compound	space group	functional	result
In$_2$PSb	P3m1	DFT-PBEsol	unit cell volume 476.9 Å³; number of formula units Z 4
rock-salt vanadium monoxide	-	rVV10	cell volume 78.00 Å³; number of formula units Z 4
orthorhombic Ba2SiO4	Pnma	DFT-PBEsol	cell volume V (28 atoms) 441.4 Å³
La3S2F2	R-3m	DFT (r2SCAN)	unit-cell volume (hexagonal axes) 455.1 Å³; number of formula units Z 3
ZrHfGe$_2$Sb$_2$	P4mm	optB86b-vdW	cell volume (6 atoms) 126.0 Å³
Zr4CoAu	I422	DFT-PBE	volume of the conventional unit cell (Z = 2) 237.8 Å³
magnesium metasilicate	Pnma	DFT-PBE	unit cell volume 167.8 Å³; number of atoms in the cell 20
CrTiO$_3$	R3c	hybrid DFT (HSE06)	volume of the conventional unit cell (hexagonal axes, 30 atoms) 301.8 Å³; volume per atom 10.06 Å³
lithium tantalate	Pm$\bar{3}$m	B3LYP	unit-cell volume 61.57 Å³; number of formula units Z 1; volume per atom 12.31 Å³
Li$_2$FeF$_6$	C2/m	r2SCAN+U	unit cell volume 178.6 Å³; number of formula units Z 2; volume per atom 9.920 Å³
double perovskite lanthanum magnesium titanate	-	r2SCAN+D4	cell volume (20 atoms) 242.4 Å³
Ta$_3$WS$_8$	Imm2	vdW-DF-cx	unit cell volume (Z = 2) 441.8 Å³
YPdAs	P6$_3$mc	DFT (LDA)	conventional cell volume (Z = 2) 112.7 Å³
Sc$_3$Pd$_{12}$Sb	P4/mmm	DFT (r2SCAN)	unit-cell volume (Z = 1) 253.0 Å³
YRh3Ga	Pm-3m	MS2	volume of the conventional unit cell 91.53 Å³; number of atoms in the cell 5
lutetium tantalate	Pc	DFT-PBE	cell volume (Z = 2) 145.9 Å³; volume per atom 12.16 Å³
ordered LaSb$_{0.75}$As$_{0.25}$	Pm$\bar{3}$m	DFT-PBEsol	conventional cell volume (8 atoms) 258.7 Å³
hexagonal diamond silicon	-	GFN1-xTB (tight binding)	unit-cell volume (4 atoms) 88.10 Å³
Ge$_4$Te$_3$I$_2$	P$\bar{3}$m1	r2SCAN+D4	volume of the unit cell 265.7 Å³; number of atoms in the cell 9
Rb2Li2SSe	P4mm	optB88-vdW	cell volume 148.9 Å³; number of atoms in the cell 6
CaLa3S4	Cmmm	DFT (r2SCAN)	unit cell volume 399.4 Å³; number of formula units Z 2; volume per atom 24.96 Å³
Li$_2$Mn$_2$Hg$_{13}$O$_3$	P$\bar{1}$	DFT (r2SCAN)	cell volume V 406.8 Å³; number of atoms in the cell 20; volume per atom 20.34 Å³
β-MoGe2	I4/mmm	rSCAN	volume of the unit cell (Z = 2) 90.33 Å³; volume per atom 15.05 Å³
SnIr$_2$O$_7$	C2/c	r2SCAN+rVV10	unit cell volume 439.2 Å³; number of formula units Z 4; volume per atom 10.98 Å³
vanadium(III) oxyfluoride	P2$_1$	r2SCAN+U	cell volume 129.0 Å³; number of atoms in the cell 12
Mo$_4$Ru$_3$Al	P4/mmm	hybrid DFT (HSE06)	conventional cell volume 115.8 Å³; number of atoms in the cell 8
Ag$_2$InGa	P4/mmm	r2SCAN+rVV10+SOC	volume of the conventional unit cell 73.56 Å³; number of formula units Z 1
Au2InGa	P21/m	r2SCAN+rVV10	conventional cell volume 154.1 Å³; number of formula units Z 2
InAlSb$_2$	R3m	DFT-PBE	cell volume V (hexagonal axes) 397.1 Å³; number of formula units Z 3; volume per atom 33.09 Å³
MnCrOF$_2$	P1	r2SCAN+U	conventional cell volume 1015 Å³; number of formula units Z 16
InGaSeS$_2$	P$\bar{3}$m1	r2SCAN+rVV10	cell volume V (Z = 2) 235.6 Å³; volume per atom 23.56 Å³
Au$_4$InSn$_2$Sb	Pmm2	DFT-PBEsol	cell volume V 171.1 Å³; number of atoms in the cell 8